Calculated properties

r²SCAN predicts that Fe2 Ga1 Zn1 (space group P4/mmm) has a unscreened plasma energy of free electrons of 4.24 eV, a least unscreened plasma energy over polarisations of 4.09 eV, a lowest plasmon of 16.38 eV, a sunlight absorbed by an opaque piece of 46 %, a daylight through a 10 nm film of 24 % and a width of hyperbolic range of 0.00 eV.